First-principles data

| compound | space group | theory | result |
|---|---|---|---|
| Ba$_2$Zr$_7$O$_{16}$ | R$\bar{3}$, rhombohedral | DFT-HSE06 | conventional cell volume (hexagonal axes, 75 atoms) 978.8 Å³ |
| Ba$_3$SnTi$_2$O$_9$ | P4/mmm, tetragonal | WC | conventional cell volume 197.9 Å³; number of formula units Z 1; volume per atom 13.20 Å³ |
| Mg$_2$NiCd$_2$Zn | F222, orthorhombic | DFT-r2SCAN | conventional cell volume (48 atoms) 853.5 Å³ |
| Fe$_4$ZnGa$_3$ | R$\bar{3}$m, rhombohedral | DFT-PBEsol | conventional cell volume (hexagonal axes, Z = 3) 280.0 Å³; volume per atom 11.67 Å³ |
| alpha-V$_2$O$_5$ | - | PBE0 | conventional cell volume 192.9 Å³; number of formula units Z 2; volume per atom 13.78 Å³ |
| CsCuI$_2$ | P4/nmm, tetragonal | optB86b-vdW | conventional cell volume (8 atoms) 297.3 Å³ |
| BaCa2Zn2MgCd | R3m | DFT-HSE06 | conventional cell volume (hexagonal axes, 21 atoms) 669.9 Å³ |
| TiCo4Ni | F-43m | EAM (force field) | conventional cell volume 298.9 Å³; number of formula units Z 4 |
| Zr$_3$Sn | Fm$\bar{3}$m, cubic | DFT-PBEsol | conventional cell volume 341.7 Å³; number of formula units Z 4 |
| FeAuF$_6$ | I4/m, tetragonal | r2SCAN+U | conventional cell volume 261.8 Å³; number of atoms in the cell 16 |
| CsHfF$_3$ | Pm$\bar{3}$m, cubic | DFT-PBE | conventional cell volume (Z = 1) 90.63 Å³ |
| LiNbMoO$_6$ | P$\bar{4}$2$_1$m, tetragonal | DFT-r2SCAN | conventional cell volume 201.8 Å³; number of atoms in the cell 18 |
| SrLaPd$_2$As$_2$ | Imm2, orthorhombic | MACE-MPA-0 (machine-learned potential) | conventional cell volume 556.3 Å³; number of atoms in the cell 24 |
| WFe$_2$Zn | Fm$\bar{3}$m, cubic | DFT-r2SCAN | conventional cell volume 207.2 Å³; number of formula units Z 4 |
| Sc$_7$InN$_8$ | P2/m, monoclinic | PET-OMat-S+D3(BJ) (machine-learned potential) | conventional cell volume 182.5 Å³; number of formula units Z 1; volume per atom 11.41 Å³ |
| MgCu | P4/mmm, tetragonal | r2SCAN-L | conventional cell volume (Z = 1) 30.40 Å³ |